Formula; Method; Remark; Phonon thermal conductivity at 300 K [W/m·K]
a-Fe-B-Hf (20 at.% B and 19 at.% Hf, balance Fe); DFT (r2SCAN); "a learned potential made the glass; this method failed its lab check"; 0.54
a-Fe-B (32 at.% B, balance Fe); DFT (r2SCAN); "a learned potential made the glass; this method failed its lab check"; 0.89
a-Fe-B-Ta (35 at.% B and 10 at.% Ta, balance Fe); DFT (r2SCAN); "a learned potential made the glass; this method failed its lab check"; 0.64
a-W-Fe-Mo (16 at.% Fe and 16 at.% Mo, balance W); DFT (r2SCAN); "a learned potential made the glass; some cells are partly ordered; this method failed its lab check"; 0.56
a-Mn-Co-B (40 at.% Co and 19 at.% B, balance Mn); DFT (r2SCAN); "a learned potential made the glass; this method failed its lab check"; 0.85
a-Fe-B-Ta (16 at.% B and 11 at.% Ta, balance Fe); DFT (r2SCAN); "a learned potential made the glass; this method failed its lab check"; 0.71
a-Co-Hf-B (14 at.% Hf and 11 at.% B, balance Co); DFT (r2SCAN); "a learned potential made the glass; this method failed its lab check"; 0.68